Task: estimate the r²SCAN result for La3Zn (P4/mmm).
Answer: n(La 5d) per atom summed over filled states 2.4, La 5d-band center vs. EF (occupied states) -1.00 eV, n(La 4f) per atom summed over filled states 0.1, La 4f-band center vs. EF (occupied states) -0.67 eV, n(Zn 3d) per atom summed over filled states 9.9 and Zn 3d-band center vs. EF (occupied states) -7.13 eV

Task: estimate the r2SCAN+rVV10 result for BaP5 (P21/m, monoclinic).
Answer: n(Ba 5p) per atom summed over filled states 6.0, Ba 5p-band center vs. EF (occupied states) -12.84 eV, n(P 3p) per atom summed over filled states 3.6 and P 3p-band center vs. EF (occupied states) -3.68 eV

Task: estimate the r²SCAN result for CaMgAu4Sn2 (R-3m).
Answer: n(Au 5d) per atom summed over filled states 9.7, Au 5d-band center vs. EF (occupied states) -4.92 eV, n(Sn 5s) per atom summed over filled states 1.7, Sn 5s-band center vs. EF (occupied states) -7.45 eV, n(Sn 5p) per atom summed over filled states 3.2 and Sn 5p-band center vs. EF (occupied states) -3.39 eV

Task: estimate the r²SCAN result for AlGaRaO4 (P321, trigonal).
Answer: n(Ga 4s) per atom summed over filled states 0.5, VBM-referenced center of mass of the occupied Ga 4s partial DOS -5.23 eV, n(Ga 4p) per atom summed over filled states 0.9, VBM-referenced center of mass of the occupied Ga 4p partial DOS -2.99 eV, n(Al 3p) per atom summed over filled states 0.7 and VBM-referenced center of mass of the occupied Al 3p partial DOS -2.75 eV

Q: What does r2SCAN+rVV10 give for PuBiRb2Se4 (P2/m, monoclinic)?
A: The n(Pu 5f) per atom summed over filled states is 5.3, the VBM-referenced center of mass of the occupied Pu 5f partial DOS is -0.61 eV, the n(Se 4p) per atom summed over filled states is 4.8 and the VBM-referenced center of mass of the occupied Se 4p partial DOS is -2.33 eV.

Q: What does r²SCAN give for Sn2MnHf5 (I4/mcm, tetragonal)?
A: The n(Hf 5d) per atom summed over filled states is 3.1, the Hf 5d-band center vs. EF (occupied states) is -1.92 eV, the n(Mn 3d) per atom summed over filled states is 5.7, the Mn 3d-band center vs. EF (occupied states) is -2.30 eV, the n(Sn 5s) per atom summed over filled states is 1.3 and the Sn 5s-band center vs. EF (occupied states) is -8.19 eV.

Task: estimate the r2SCAN+rVV10 result for Rb2CdU3S8 (R3m).
Answer: n(Rb 4p) per atom summed over filled states 6.0, VBM-referenced center of mass of the occupied Rb 4p partial DOS -11.52 eV, n(Cd 4d) per atom summed over filled states 10, VBM-referenced center of mass of the occupied Cd 4d partial DOS -8.85 eV, n(U 6d) per atom summed over filled states 2.3 and n(U 5f) per atom summed over filled states 2.9

Task: estimate the r²SCAN result for CaRuAl4 (Pmma).
Answer: n(Ru 4d) per atom summed over filled states 7.8, Ru 4d-band center vs. EF (occupied states) -2.44 eV, n(Al 3p) per atom summed over filled states 2.2 and Al 3p-band center vs. EF (occupied states) -3.01 eV

Q: What does r²SCAN give for PtIrGe2 (Pmc21, orthorhombic)?
A: The n(Ir 5d) per atom summed over filled states is 8.1, the Ir 5d-band center vs. EF (occupied states) is -3.28 eV, the n(Pt 5d) per atom summed over filled states is 8.9, the Pt 5d-band center vs. EF (occupied states) is -4.11 eV, the n(Ge 4s) per atom summed over filled states is 1.4 and the Ge 4s-band center vs. EF (occupied states) is -9.46 eV.

Q: What does r²SCAN give for Al7GaO12 (R-3, rhombohedral)?
A: The n(Ga 4s) per atom summed over filled states is 0.5, the VBM-referenced center of mass of the occupied Ga 4s partial DOS is -5.77 eV, the n(Ga 4p) per atom summed over filled states is 0.8, the VBM-referenced center of mass of the occupied Ga 4p partial DOS is -3.72 eV, the n(Al 3p) per atom summed over filled states is 0.7 and the VBM-referenced center of mass of the occupied Al 3p partial DOS is -3.64 eV.

Task: estimate the r²SCAN result for K2Ti2O5 (C2/m).
Answer: n(K 3p) per atom summed over filled states 6.0, VBM-referenced center of mass of the occupied K 3p partial DOS -11.63 eV, n(Ti 3d) per atom summed over filled states 2.1, VBM-referenced center of mass of the occupied Ti 3d partial DOS -2.35 eV, n(O 2p) per atom summed over filled states 5.0 and VBM-referenced center of mass of the occupied O 2p partial DOS -1.63 eV

Q: What does r2SCAN+rVV10 give for ScRbFr2At6 (Fm-3m, cubic)?
A: The n(Rb 4p) per atom summed over filled states is 6.0, the VBM-referenced center of mass of the occupied Rb 4p partial DOS is -10.39 eV, the n(Sc 3d) per atom summed over filled states is 1.6, the VBM-referenced center of mass of the occupied Sc 3d partial DOS is -1.72 eV, the n(At 6p) per atom summed over filled states is 5.5 and the VBM-referenced center of mass of the occupied At 6p partial DOS is -1.22 eV.

Task: estimate the r2SCAN+rVV10 result for U3ScRb4S8 (R-3m, rhombohedral).
Answer: n(Rb 4p) per atom summed over filled states 6.0, Rb 4p-band center vs. EF (occupied states) -12.69 eV, n(Sc 3d) per atom summed over filled states 1.6, n(U 6d) per atom summed over filled states 2.2, n(U 5f) per atom summed over filled states 3.0 and U 5f-band center vs. EF (occupied states) -0.96 eV

Task: estimate the r²SCAN result for BiBaSbO6 (P-31c, trigonal).
Answer: n(Ba 5p) per atom summed over filled states 5.9, VBM-referenced center of mass of the occupied Ba 5p partial DOS -9.69 eV, n(Bi 6s) per atom summed over filled states 1.0, VBM-referenced center of mass of the occupied Bi 6s partial DOS -8.36 eV, n(Bi 6p) per atom summed over filled states 1.1 and VBM-referenced center of mass of the occupied Bi 6p partial DOS -3.42 eV

Task: estimate the r²SCAN result for AuPtMgLa (R3m, rhombohedral).
Answer: n(Au 5d) per atom summed over filled states 9.6 and Au 5d-band center vs. EF (occupied states) -5.17 eV

Q: What does r²SCAN give for Cs3BiP2O8 (P-3m1, trigonal)?
A: The n(Cs 5p) per atom summed over filled states is 5.9, the VBM-referenced center of mass of the occupied Cs 5p partial DOS is -6.73 eV, the n(Bi 6s) per atom summed over filled states is 1.8, the VBM-referenced center of mass of the occupied Bi 6s partial DOS is -7.71 eV, the n(Bi 6p) per atom summed over filled states is 1.2 and the VBM-referenced center of mass of the occupied Bi 6p partial DOS is -5.23 eV.

Q: What does r2SCAN+U give for Ag2NpO4 (C2/m)?
A: The n(O 2p) per atom summed over filled states is 4.6 and the VBM-referenced center of mass of the occupied O 2p partial DOS is -3.24 eV.

Q: What does r²SCAN give for AlGaAg2Ba (Imm2, orthorhombic)?
A: The n(Ba 5p) per atom summed over filled states is 6.0, the Ba 5p-band center vs. EF (occupied states) is -13.64 eV, the n(Ag 4d) per atom summed over filled states is 9.8, the Ag 4d-band center vs. EF (occupied states) is -5.02 eV, the n(Ga 4s) per atom summed over filled states is 1.3 and the Ga 4s-band center vs. EF (occupied states) is -6.32 eV.

Q: What does r2SCAN+rVV10 give for C14H17ClN2 (P-1, triclinic)?
A: The n(C 2p) per atom summed over filled states is 2.9, the VBM-referenced center of mass of the occupied C 2p partial DOS is -4.35 eV, the n(H 1s) per atom summed over filled states is 0.7, the VBM-referenced center of mass of the occupied H 1s partial DOS is -5.57 eV, the n(N 2p) per atom summed over filled states is 3.5 and the VBM-referenced center of mass of the occupied N 2p partial DOS is -6.13 eV.

Q: What does r2SCAN+rVV10 give for C2H9N4O5P (P-1, triclinic)?
A: The n(O 2p) per atom summed over filled states is 5.0, the VBM-referenced center of mass of the occupied O 2p partial DOS is -2.83 eV, the n(N 2p) per atom summed over filled states is 4.1 and the VBM-referenced center of mass of the occupied N 2p partial DOS is -4.91 eV.

Task: estimate the r2SCAN+rVV10 result for GaGeAsSe (P3m1, trigonal).
Answer: n(As 4s) per atom summed over filled states 1.7, VBM-referenced center of mass of the occupied As 4s partial DOS -10.74 eV, n(As 4p) per atom summed over filled states 3.4, VBM-referenced center of mass of the occupied As 4p partial DOS -3.21 eV, n(Se 4p) per atom summed over filled states 4.4 and VBM-referenced center of mass of the occupied Se 4p partial DOS -3.98 eV

Q: What does r²SCAN give for inverse perovskite InLu3N?
A: The n(Lu 5d) per atom summed over filled states is 1.9, the Lu 5d-band center vs. EF (occupied states) is -2.86 eV, the n(Lu 4f) per atom summed over filled states is 14, the Lu 4f-band center vs. EF (occupied states) is -5.32 eV, the n(In 5s) per atom summed over filled states is 1.0 and the In 5s-band center vs. EF (occupied states) is -6.51 eV.

Task: estimate the r²SCAN result for NbThC2 (Pnma, orthorhombic).
Answer: n(Th 6d) per atom summed over filled states 2.4, n(Th 5f) per atom summed over filled states 0.6, Th 5f-band center vs. EF (occupied states) -2.09 eV, n(Nb 4d) per atom summed over filled states 3.7, n(C 2p) per atom summed over filled states 3.1 and C 2p-band center vs. EF (occupied states) -2.78 eV

Q: What does r²SCAN give for Ba7SnB6O18 (R-3, rhombohedral)?
A: The n(Ba 5p) per atom summed over filled states is 5.9, the VBM-referenced center of mass of the occupied Ba 5p partial DOS is -10.44 eV, the n(Sn 5s) per atom summed over filled states is 0.7, the VBM-referenced center of mass of the occupied Sn 5s partial DOS is -7.66 eV, the n(Sn 5p) per atom summed over filled states is 1.0 and the VBM-referenced center of mass of the occupied Sn 5p partial DOS is -5.21 eV.

Q: What does r2SCAN+U give for KMoO8P2 (P21/c, monoclinic)?
A: The n(O 2p) per atom summed over filled states is 5.0 and the VBM-referenced center of mass of the occupied O 2p partial DOS is -3.70 eV.

Task: estimate the r2SCAN+rVV10 result for AlC3N3Cl6 (P-1, triclinic).
Answer: n(Al 3p) per atom summed over filled states 0.9, VBM-referenced center of mass of the occupied Al 3p partial DOS -2.57 eV, n(C 2p) per atom summed over filled states 1.9, VBM-referenced center of mass of the occupied C 2p partial DOS -6.31 eV, n(N 2p) per atom summed over filled states 3.7 and VBM-referenced center of mass of the occupied N 2p partial DOS -4.57 eV

Task: estimate the r2SCAN+rVV10 result for SnCaSe2 (P4/nmm, tetragonal).
Answer: n(Sn 5s) per atom summed over filled states 1.9, VBM-referenced center of mass of the occupied Sn 5s partial DOS -6.27 eV, n(Sn 5p) per atom summed over filled states 1.7, n(Se 4p) per atom summed over filled states 5.0 and VBM-referenced center of mass of the occupied Se 4p partial DOS -3.35 eV

Q: What does r²SCAN give for Sn8InLa2 (P4/mmm, tetragonal)?
A: The n(In 5p) per atom summed over filled states is 1.6, the In 5p-band center vs. EF (occupied states) is -3.81 eV, the n(Sn 5s) per atom summed over filled states is 1.5, the Sn 5s-band center vs. EF (occupied states) is -6.85 eV, the n(Sn 5p) per atom summed over filled states is 2.4 and the Sn 5p-band center vs. EF (occupied states) is -2.63 eV.

Q: What does r²SCAN give for Sn3Ag4Ba2Ge (P-4m2, tetragonal)?
A: The n(Ba 5p) per atom summed over filled states is 6.0, the Ba 5p-band center vs. EF (occupied states) is -13.58 eV, the n(Ag 4d) per atom summed over filled states is 9.8, the Ag 4d-band center vs. EF (occupied states) is -4.98 eV, the n(Sn 5s) per atom summed over filled states is 1.7 and the Sn 5s-band center vs. EF (occupied states) is -7.19 eV.

Q: What does r²SCAN give for Sc3MgY3Se8 (R-3m, rhombohedral)?
A: The n(Y 4d) per atom summed over filled states is 2.1, the n(Sc 3d) per atom summed over filled states is 1.8, the Sc 3d-band center vs. EF (occupied states) is -3.43 eV, the n(Se 4p) per atom summed over filled states is 4.8 and the Se 4p-band center vs. EF (occupied states) is -4.66 eV.

Q: What does r2SCAN+rVV10 give for C3H5N7O2 (Cc, monoclinic)?
A: The n(C 2p) per atom summed over filled states is 2.2, the VBM-referenced center of mass of the occupied C 2p partial DOS is -6.02 eV, the n(H 1s) per atom summed over filled states is 0.5, the VBM-referenced center of mass of the occupied H 1s partial DOS is -7.55 eV, the n(O 2p) per atom summed over filled states is 4.3 and the VBM-referenced center of mass of the occupied O 2p partial DOS is -4.27 eV.

Q: What does r²SCAN give for PdY4Ge3 (Pmm2, orthorhombic)?
A: The n(Y 4d) per atom summed over filled states is 2.0, the Y 4d-band center vs. EF (occupied states) is -2.02 eV, the n(Pd 4d) per atom summed over filled states is 9.2, the Pd 4d-band center vs. EF (occupied states) is -3.38 eV, the n(Ge 4s) per atom summed over filled states is 1.4 and the Ge 4s-band center vs. EF (occupied states) is -8.62 eV.